Simulation summary

We ran r2SCAN on gadolinium metaborate in C2/c, #15 (600 K) and found that its median v$_g$ of heat-carrying phonons along the κ$_{max}$ direction is 3.1 km/s and its median lifetime of heat-carrying phonons along the direction of highest thermal conductivity is 0.43 ps. We ran r²SCAN and HSE06 on MgRu$_2$O$_6$ in P$\bar{3}$1m, #162 and found that its max. polar LO freq. is 739 cm⁻¹. When CaCo$_2$Si$_2$ in I4/mmm, #139 is calculated with r2SCAN, the plasma energy ħω_p is 4.1 eV, the rms Fermi velocity √⟨v_F²⟩ is 0.56 ×10⁶ m/s, the ħω_ln is 27 meV, the Allen–Dynes root-mean-square phonon frequency ω$_2$ is 32 meV, the EPC constant λ × second moment of the phonon energy ⟨ω²⟩ is 180 meV² and the phonon energy at which the cumulative electron-phonon coupling λ(ω) reaches half its total is 27 meV. We ran r²SCAN+rVV10 on a neutral O-site vacancy in K$_2$NaCoN$_6$O$_{12}$ in Fm$\bar{3}$, #202 (44-atom host supercell, chemical potentials taken from the elemental phases) and found that its formation energy E$_f$ is 2.2 eV. We ran r2SCAN on Ca$_3$Fe$_2$O$_5$Br$_2$ in I4/mmm, #139 and found that its Néel temperature is 608 K, its magnetic transition temperature (MFA) is 1230 K, its paramagnetic Curie–Weiss temperature is -1230 K, its spin wave (SW) bandwidth W$_{SW}$ is 138 meV and its maximum magnon velocity v$_{max}$ is 50 km/s. We ran HSE06 on CuMnSb$_2$Se$_5$ in Cmc2$_1$, #36 and found that its calculated spin-resolved band gap (one channel) is 1.27 eV. We ran r²SCAN+rVV10 on C14H12CoN4O5 in C2/m and found that its 2p-projected electron count per N site in the occupied bands is 3.1, its centroid of the occupied N 2p PDOS (E$_{VBM}$ = 0) is -6.08 eV, its 1s-projected electron count per H site in the occupied bands is 0.6 and its centroid of the occupied H 1s PDOS (E$_{VBM}$ = 0) is -7.52 eV. When MgAl2VO6 in P1 (at 600 K) is calculated with r²SCAN+U, the a-axis lattice thermal conductivity of a single 100 nm grain is 5.4 W/(m K), the lattice thermal conductivity along the b axis within a single 100 nm grain is 4.9 W/(m K) and the phonon thermal conductivity in the c direction inside one 100 nm grain is 5.0 W/(m K). When Na$_2$Pd$_6$P in Fm$\bar{3}$m, #225 is calculated with r2SCAN, the mean atoms-in-molecules (AIM) basin volume for Na is 7.9 Å³, the mean atoms-in-molecules (AIM) basin volume for Pd is 20.0 Å³ and the mean atoms-in-molecules (AIM) basin volume for P is 11.6 Å³. We ran r2SCAN on DyPd2Si2 in #139 and found that its bulk modulus B is 144 GPa. We ran r2SCAN on Ti$_5$Nb in Amm2, #38 and found that its maximum ρλ over the transport axes is 23.7 ×10⁻¹⁶ Ω m². We ran PBEsol+DMFT on V$_6$Ga$_2$C in I4/mmm, #139 and found that its largest paramagnetic-state d-shell local moment at long times is 0.317 μB, its maximum equal-time d-shell moment is 1.883 μB and its QP mass enhancement is 1.373. When lanthanum yttriate in Ibca, #73 is calculated with r2SCAN, the specific heat capacity at 300 K is 0.385 J/(g K). We ran HSE06 on a H interstitial neighboring As replacing N in wurtzite gallium mononitride in P6$_3$mc, #186 and found that its total magnetic moment in charge state +1 is 0 μB and its total magnetic moment in charge state -1 is 0 μB. When Cs2KUS4 in P2/m is calculated with r²SCAN+rVV10, the E above hull is 21 meV atom⁻¹, the atomization energy per atom is 4.19 eV/atom, the crystal density is 4.40 g/cm³ and the formation energy with SOC is -1.606 eV/atom. We ran r2SCAN on Nb4Co5As5 in I-4 and found that its 4p-projected electron count per As site in the occupied bands is 3.7 and its centroid of the occupied As 4p PDOS (E$_{VBM}$ = 0) is -3.74 eV.